Cu₃MnSi₈P₁₂ [P1] by DFT-r2SCAN (remark: the magnetic order is undecided) -> total spin moment per formula unit 4.20 μB
Cu₃CoSc₄ [P4/mmm] by DFT-r2SCAN -> total spin moment per formula unit 0.58 μB
rubidium tetrafluoroborate [F4̄3m] by DFT-r2SCAN -> total spin moment per formula unit 0.00 μB
CrNaF₆ [Pnma] by r2SCAN+U+rVV10 (remark: the magnetic order is undecided) -> total spin moment per formula unit 1.00 μB
Al₂MnMo₃C₂ [P3m1] by DFT-PBEsol -> total spin moment per formula unit 1.71 μB
NiPtFe₂ [Pmmm] by DFT-r2SCAN -> total spin moment per formula unit 6.97 μB
pyrochlore Tc₂Bi₂O₇ by r2SCAN+rVV10 -> total spin moment per formula unit 0.00 μB
CuInZrTe4 [C2/m] by r2SCAN+rVV10 -> total spin moment per formula unit 0.00 μB
Fe₃UB₂ [P6/mmm] by DFT-PBE -> total spin moment per formula unit 0.00 μB
α-NaFeO2-type HfSrN₂ [R3̄m] by r2SCAN+rVV10 -> total spin moment per formula unit 0.00 μB
Ti₂ScB₂N₂ [R3̄m] by DFT-r2SCAN -> total spin moment per formula unit 0.00 μB
VSe2 [P-3m1] by sX-LDA -> total spin moment per formula unit 1.33 μB